Simulation summary

Crystal & Space group & System & Theory & Remark & ΔE$_{f}$ [eV] \\
\hline
In4NP2As & Pm & neutral In vacancy (site 1 of 4), 32-atom cell, from the pure elements & DFT (LDA) & doubtful: it includes the strain energy of another functional's geometry & 3.17 \\
Al$_{5}$NP$_{4}$ & No. 82 & neutral Al-site vacancy (next to 1 N), relative to the pure elements, supercell of 30 atoms & hybrid DFT (HSE06) & - & 5.27 \\
Mo$_{2}$ULi$_{2}$O$_{10}$ & No. 2 & neutral O-site vacancy (site 4 of 5), relative to the pure elements, supercell of 30 atoms & DFT (r2SCAN) & - & 4.96 \\
Ru$_{3}$ZrC & No. 221 & neutral Zr-site vacancy, μ_Zr at the Zr-rich limit & DFT (r2SCAN) & - & 5.19 \\
SnSi5C4Ge2 & Pmm2 & neutral Ge-on-Sn antisite, 48-atom cell, from the pure elements & rMS-RPBEl & doubtful: it includes the strain energy of another functional's geometry & -0.86 \\
Nb$_{3}$LiO$_{8}$ & No. 14 & neutral O-site vacancy, lattice site 4e, (x, y, z) = (0.15, 0.07, 0.45), at the O-rich chemical potential & DFT (r2SCAN) & - & 5.55 \\
Si$_{9}$O$_{4}$N$_{6}$ & No. 8 & neutral N-site vacancy, μ_N at the N-rich limit & DFT (r2SCAN) & - & 5.64 \\
Al$_{3}$In$_{4}$PAs$_{6}$ & No. 160 & neutral Al on the As site (site 3 of 6), relative to the pure elements, supercell of 42 atoms & r²SCAN+D3(BJ)-ATM & doubtful: it includes the strain energy of another functional's geometry & 3.02 \\
Al$_{11}$RhCa & No. 2 & neutral Al-site vacancy (next to 12 Al, 1 Ca and 1 Rh), relative to the pure elements, supercell of 26 atoms & DFT-PBEsol & - & 0.92 \\
Zr2Sn2S7Se & Pm & neutral S vacancy (site 5 of 5), 24-atom cell, from the pure elements & r²SCAN+D3(BJ) & - & 1.73 \\
Ga2Al2P3Sb & C2 & neutral Sb-on-Al antisite, 32-atom cell, from the pure elements & DFT (LDA) & doubtful: it includes the strain energy of another functional's geometry & 2.48 \\
Sc$_{6}$S$_{5}$ & No. 12 & neutral native S interstitial, 33-atom host supercell, S-rich regime & DFT-PBEsol & - & -3.62 \\
Cd7ZnTe8 & F-43m & neutral Cd vacancy, Cd-rich & r²SCAN+rVV10 & - & 2.68 \\
PtNiSi$_{2}$ & No. 11 & neutral Ni-site vacancy, μ_Ni at the Ni-rich limit & DFT (r2SCAN) & - & 1.51 \\
RuMgLi$_{2}$O$_{4}$ & No. 10 & neutral O-site vacancy (next to 3 Li, 1 Mg and 2 Ru), relative to the pure elements, supercell of 32 atoms & MACE-MPA-0 (machine-learned potential) & - & 3.53 \\
CuSO$_{3}$ & No. 12 & neutral native Cu interstitial, relative to the pure elements, supercell of 30 atoms & SCAN+rVV10 & doubtful: it includes the strain energy of another functional's geometry & 1.01 \\
Mn6Ni16P7 & Fm-3m & neutral Ni vacancy, site 32f at 0.12 0.12 0.12, Ni-rich & DFT (r2SCAN) & - & 0.83 \\
AlGa$_{3}$NP$_{3}$ & No. 160 & neutral Ga-site vacancy (next to 1 Ga and 3 N), relative to the pure elements, supercell of 32 atoms & DFT-PBEsol & - & 1.60 \\
GaInAs$_{2}$ & No. 146 & neutral As-site vacancy (site 1 of 4), relative to the pure elements, supercell of 32 atoms & PBEsol+D3(BJ) & doubtful: it includes the strain energy of another functional's geometry & 2.78 \\
2H-CuGaO2 & P63/mmc & neutral O vacancy, O-rich & DFT (r2SCAN) & - & 5.01 \\
MgSr$_{2}$Ba$_{6}$ & No. 12 & neutral Ba-site vacancy, Wyckoff position 4i (0.28, 0, 0.18), Ba-rich limit & DFT (r2SCAN) & - & 1.65 \\
Al$_{3}$NiRh$_{2}$TiHf$_{2}$ & No. 38 & neutral Al on the Rh site, relative to the pure elements, supercell of 27 atoms & mBEEF & doubtful: it includes the strain energy of another functional's geometry & 1.49 \\
Hf$_{3}$N$_{4}$ & No. 227 & neutral N-site vacancy, μ_N at the N-rich limit & DFT (r2SCAN) & - & 3.66 \\
kesterite-type SnZnCu$_{2}$S$_{4}$ & - & neutral Cu-site vacancy, Wyckoff 2c, x = 0, y = 0.5, z = 0.25, copper-rich & DFT (r2SCAN) & - & 0.66 \\
In$_{4}$PAs$_{3}$ & No. 6 & neutral H interstitial, relative to the pure elements, supercell of 32 atoms & DFT-PBEsol & doubtful & 1.10 \\
AlNi$_{4}$U & No. 216 & neutral U on the Ni site, relative to the pure elements, supercell of 24 atoms & r²SCAN+rVV10 & - & 1.56 \\
SrCo2Ga3 & Cmcm & neutral Co interstitial, 24-atom cell, from the pure elements & hybrid DFT (HSE06) & doubtful: it includes the strain energy of another functional's geometry & -2.17 \\
Al2AsBi & I-42d & neutral As-on-Al antisite, 32-atom cell, from the pure elements & mBEEF & doubtful: it includes the strain energy of another functional's geometry & 1.79 \\
KSO$_{4}$ & No. 2 & neutral native O interstitial, relative to the pure elements, supercell of 24 atoms & DFT (r2SCAN) & - & 0.94 \\
In$_{5}$CuS$_{4}$Se$_{4}$ & No. 111 & neutral Se-site vacancy, relative to the pure elements, supercell of 28 atoms & DFT-PBEsol & - & 1.64 \\
ZnCd$_{7}$Se$_{5}$Te$_{3}$ & No. 6 & neutral native Te interstitial, relative to the pure elements, supercell of 32 atoms & PET-MAD-S 1.6 (machine-learned potential) & - & 1.89 \\
InNiZrLi & No. 216 & neutral Ni on the In site, relative to the pure elements, supercell of 32 atoms & DFT-PBEsol & doubtful & 2.63 \\